DFT results

## PdAlO2 (R-3m, #166)
PBE results
magnetic moment: 0.00 μB/formula unit

## Ni4Rh2Pt3 (C2/m)
r2SCAN results
net magnetic moment per formula unit: 6.45 μB